According to DFT-r2SCAN, the Pd-Ag compound PdAg in Fd-3m has a unit cell volume of 510.1 Å³ and a number of formula units Z of 16.
According to MACE-MPA-0 (machine-learned potential), the Zr-Ti-Cu compound ZrTiCu in P4/nmm has a cell volume of 104.7 Å³, a number of formula units Z of 2 and a volume per atom of 17.45 Å³.
At the DFT-r2SCAN level, ZrAl2 in Fd-3m shows a unit cell volume (24 atoms) of 421.8 Å³.
At the SevenNet-l3i5 (machine-learned potential) level, FeNi2O4 in Fd-3m shows a unit-cell volume (56 atoms) of 584.9 Å³ and a volume per atom of 10.45 Å³.
At the PET-MAD-S 1.6+D3(BJ) (machine-learned potential) level, Al2As4Ga4PSb in C2 shows a unit-cell volume (Z = 2) of 552.1 Å³.
According to PBE0, Cs4GeP4Se12 in Pca21 (remark: it relaxed far from the starting structure) has a unit cell volume (Z = 4) of 3012 Å³.
According to r²SCAN+rVV10, lithium silver protactinium chloride (Li2AgPaCl8) in P-1 has a conventional cell volume of 310.0 Å³ and a number of atoms in the cell of 12.
At the SCAN level, BrCl5Cs2Ge in I4mm shows a cell volume of 554.3 Å³ and a number of atoms in the cell of 18.